First-principles data

Compound; Symmetry; Theory; Average plasma frequency [eV]
Lu2Ir2Al; Immm, orthorhombic; r²SCAN+rVV10, from the Fermi surface; 3.93
BaSi6; Cmcm, orthorhombic; r²SCAN+rVV10, from the Fermi surface; 4.39
CaTi3Bi4; Fmmm, orthorhombic; r²SCAN, from the Fermi surface; 2.41
Y3C3SCl; C2/m, monoclinic; r²SCAN+rVV10, from the Fermi surface; 3.88
rocksalt YSb; -; r²SCAN+rVV10, from the Fermi surface; 2.24
YRh2Si; R-3m; r²SCAN+rVV10, from the Fermi surface; 3.69
NiAlSi2; R-3m; r²SCAN+rVV10, from the Fermi surface; 4.12
Ba3CrN3; P63/m, hexagonal; PBE, from the Fermi surface; 1.20
La3Ru; Pnma, orthorhombic; r²SCAN, from the Fermi surface; 1.78
ZrSiTe; P4/nmm, tetragonal; r²SCAN+rVV10, from the Fermi surface; 3.42
CaMg2NiIn2; Cmcm, orthorhombic; r²SCAN, from the Fermi surface; 4.63
CaRhP; Pnma, orthorhombic; r²SCAN, from the Fermi surface; 3.16